{"compound": "monoclinic Ga2NAs", "space_group": "Cm, No. 8", "method": "DFT-PBE", "volume of the unit cell (Z = 2) [Å³]": 139.5}